| Compound | Space group | Functional | Result |
|---|---|---|---|
| Zr3Pd | Pm-3n | r2SCAN | bare conduction-electron plasma energy Ep 4.02 eV; lowest volume plasmon energy Ep 12.73 eV; plasmonic FOM (−Re ε/Im ε) at 633 nm 0.39; solar absorptance at zero transmittance 32 %; daylight transmittance of a 10 nm film 19 %; mean imaginary dielectric constant ε₂ due to interband transitions at wavelengths of 800 to 2500 nm 53 |
| BaCa2Pd2 | C2/m | r2SCAN | bare conduction-electron plasma energy Ep 2.96 eV; minimum unscreened ħω_p over polarizations 2.86 eV; lowest volume plasmon energy Ep 8.66 eV; plasmonic FOM (−Re ε/Im ε) at 633 nm 0.40; solar absorptance at zero transmittance 46 %; daylight transmittance of a 10 nm film 46 % |
| Sc4CoRh3 | P4/mmm | r2SCAN | bare conduction-electron plasma energy Ep 3.81 eV; minimum unscreened ħω_p over polarizations 3.66 eV; lowest volume plasmon energy Ep 11.47 eV; plasmonic FOM (−Re ε/Im ε) at 633 nm 0.30; solar absorptance at zero transmittance 43 %; daylight transmittance of a 10 nm film 40 % |
| Pu3Pd4 | R-3 | r2SCAN | bare conduction-electron plasma energy Ep 2.20 eV; minimum unscreened ħω_p over polarizations 1.88 eV; solar absorptance at zero transmittance 44 %; daylight transmittance of a 10 nm film 27 %; mean imaginary dielectric constant ε₂ due to interband transitions at wavelengths of 800 to 2500 nm 40 |
| CaCu2Ge2 | P4/nmm | r2SCAN | bare conduction-electron plasma energy Ep 6.07 eV; minimum unscreened ħω_p over polarizations 5.51 eV; lowest volume plasmon energy Ep 14.72 eV; plasmonic FOM (−Re ε/Im ε) at 633 nm 1.3; solar absorptance at zero transmittance 33 %; daylight transmittance of a 10 nm film 50 % |
| ScHf2Al9 | P4/mmm | r2SCAN | bare conduction-electron plasma energy Ep 6.11 eV; minimum unscreened ħω_p over polarizations 5.96 eV; lowest volume plasmon energy Ep 16.24 eV; solar absorptance at zero transmittance 37 %; daylight transmittance of a 10 nm film 23 %; width of the hyperbolic region 0.00 eV |
| Ni5ZnGa2 | Cmmm | r2SCAN | bare conduction-electron plasma energy Ep 3.19 eV; minimum unscreened ħω_p over polarizations 2.65 eV; lowest volume plasmon energy Ep 17.06 eV; plasmonic FOM (−Re ε/Im ε) at 633 nm 0.61; solar absorptance at zero transmittance 36 %; daylight transmittance of a 10 nm film 28 % |
| VMoNi4 | C2/m | r2SCAN | bare conduction-electron plasma energy Ep 5.04 eV; minimum unscreened ħω_p over polarizations 3.46 eV; lowest volume plasmon energy Ep 13.25 eV; solar absorptance at zero transmittance 35 %; daylight transmittance of a 10 nm film 10 %; width of the hyperbolic region 0.00 eV |